First-principles data

With HSE06+D3, we obtain for Ge2As2S6ClF in Cm a volume of the unit cell (24 atoms) of 609.8 Å³.
With MACE-MPA-0 (machine-learned potential), we obtain for the zirconium nickel germanide ZrNiGe in P-62m a volume of the conventional unit cell of 142.8 Å³ and a number of atoms in the cell of 9.
With DFT (PBEsol), we obtain for Cd3Zn8 intermetallic in C2/m a cell volume V (22 atoms) of 362.1 Å³.
Calculations on Ag5Sn intermetallic in R32 with r2SCAN-L yield a unit cell volume (hexagonal axes) of 336.5 Å³ and a number of formula units Z of 3.
Calculations on Sc4YB2N7 in Cm with PET-OMat-S (machine-learned potential) yield a conventional cell volume of 337.4 Å³ and a number of atoms in the cell of 28.
With MACE-MPA-0 (machine-learned potential), we obtain for TiPdCoGa in F-43m a volume of the unit cell of 220.1 Å³ and a number of atoms in the cell of 16.
Calculations on Mg3Au2In in Pmc21 with DFT (PBEsol) yield a conventional cell volume of 232.2 Å³, a number of atoms in the cell of 12 and a volume per atom of 19.35 Å³.
Calculations on TaSbO5 in Cmcm with DFT (PBEsol) yield a cell volume of 384.6 Å³ and a number of formula units Z of 4.